We ran HSE06 on Bi5InSr2 (I4/mmm) (started as Fmmm) and found that its E_form is -0.5 eV atom⁻¹.
We ran vdW-DF-cx on Al2Te2S (P1) (remark: doubtful: it includes the strain energy of another functional's geometry) and found that its E_form is -0.6 eV atom⁻¹.
When MnGeON (P4/nmm) is calculated with r2SCAN+rVV10, the E_form is -0.7 eV atom⁻¹.
We ran PBEsol on InGaAl3N5 (R3m) and found that its E_form is -1.0 eV atom⁻¹.
When Mg4SrBa3 (P4/mmm) is calculated with PBEsol, the E_form is -0.1 eV atom⁻¹.
When TaNbSi2C4 (P3m1) is calculated with r2SCAN+rVV10 (remark: doubtful: it includes the strain energy of another functional's geometry), the E_form is 0.0 eV atom⁻¹.
We ran PBEsol on Mg4ZrHf (Immm) and found that its E_form is 0.1 eV atom⁻¹.
We ran r2SCAN+rVV10 on DyAlO3 (Pnma) and found that its E_form is -3.7 eV atom⁻¹. In the lab, it shows a formation enthalpy of -1794.6 kJ/mol (perovskite, 298 K).